First-principles data

Compound & Space group & System & Method & DOS within ~0.4 eV of E_F [states/eV per atom] \\
\hline
GaAlTiCd & Pmm2 & (2,2) superlattice & LDA & 0.405 \\